Calculated properties

Compound, Symmetry, Theory, Result
CoZr4Si, P4/mcc, r2SCAN meta-GGA, volume of the conventional unit cell 227.6 Å³; number of formula units Z 2; volume per atom 18.97 Å³
Bi2InGaO6, P-6m2, PET-OMat-S (machine-learned potential), cell volume V 148.5 Å³; number of formula units Z 1; volume per atom 14.85 Å³
CaPd2P4, I4/mmm, rev-vdW-DF2, unit-cell volume (Z = 2) 269.8 Å³
Pu3Cs2Se6, C2/m, r2SCAN+rVV10, conventional cell volume (22 atoms) 786.5 Å³
InAl3P2AsSb, Pmm2, PET-OMat-S (machine-learned potential), cell volume V 200.1 Å³; number of formula units Z 1
Li2RaSiSe4, I-42m, MS0, cell volume (Z = 2) 419.2 Å³; volume per atom 26.20 Å³
CuCd5, Pmmm, vdW-DF-cx, unit cell volume 114.7 Å³; number of atoms in the cell 6
Al2MoW, Pm, MACE-MPA-0 (machine-learned potential), unit cell volume 60.46 Å³; number of formula units Z 1
GaIn4As4Sb, I-4m2, r2SCAN meta-GGA, unit-cell volume 571.6 Å³; number of formula units Z 2
SrSO3, P21/m, DFT-LDA, volume of the conventional unit cell (Z = 2) 130.7 Å³
AuCa2Sb, Fm-3m, r2SCAN meta-GGA, unit cell volume (16 atoms) 420.6 Å³
Mg2SeS, Cm, DFT-LDA, cell volume V 577.2 Å³; number of formula units Z 6; volume per atom 24.05 Å³
AuNa2Ag, I-4m2, HSE06 hybrid DFT, unit cell volume (Z = 2) 167.2 Å³; volume per atom 20.90 Å³
NbTi2ScO7, Cmcm, DFT (PBEsol), cell volume V 446.6 Å³; number of atoms in the cell 44; volume per atom 10.15 Å³
Nb2CoCsO7, Pmc21, PBE+U, unit cell volume (Z = 2) 315.7 Å³; volume per atom 14.35 Å³
TlF, R-3c, optB86b-vdW, "unit cell volume (hexagonal axes, 36 atoms) 862.2 Å³; volume per atom 23.95 Å³"
Sc2Sr3O5Te, P4/mmm, r2SCAN+rVV10, unit cell volume 188.2 Å³; number of formula units Z 1
AgScO, P4/nmm, r2SCAN meta-GGA, volume of the conventional unit cell (6 atoms) 94.44 Å³; volume per atom 15.74 Å³
Ta3NbAs4Se4, C2, r2SCAN meta-GGA, volume of the conventional unit cell 454.9 Å³; number of formula units Z 2
zincblende MgS, -, BLYP, cell volume 189.9 Å³; number of formula units Z 4
rutile SnO2, P42/mnm, DFT (PBEsol), cell volume V (Z = 2) 73.29 Å³
W3Ta5, P4/mmm, r2SCAN+SOC, unit cell volume (Z = 1) 136.9 Å³; volume per atom 17.11 Å³
SnN, P-62m, DFT (PBEsol), unit cell volume 85.40 Å³; number of atoms in the cell 6
SrPd2Si2, I4/mmm, DFT (PBEsol), volume of the unit cell (Z = 2) 180.7 Å³
IrTe2, Pnma, r2SCAN meta-GGA, unit cell volume (Z = 4) 294.2 Å³
GaY2La3Se4, Cm, PET-OMAD-S (machine-learned potential), unit cell volume 526.1 Å³; number of atoms in the cell 20
NaCl-type ScP, -, DFT (PBE), volume of the unit cell 150.1 Å³; number of formula units Z 4; volume per atom 18.76 Å³
PtPdCe4N4, Cmmm, DFT (PBEsol), cell volume V 313.0 Å³; number of atoms in the cell 20
Fe6PtPdNi2, P4mm, MACE-MPA-0 (machine-learned potential), cell volume V (10 atoms) 126.7 Å³; volume per atom 12.67 Å³
B1 BaTe, -, DFT (PBEsol), unit cell volume (Z = 4) 334.9 Å³
Ni3PdPt3Fe7, P4mm, PET-OMat-S (machine-learned potential), unit cell volume 176.3 Å³; number of atoms in the cell 14; volume per atom 12.59 Å³
Zn4CdSnO6, R3, CHGNet 0.3.0 (machine-learned potential), volume of the unit cell (hexagonal axes) 501.8 Å³; number of formula units Z 3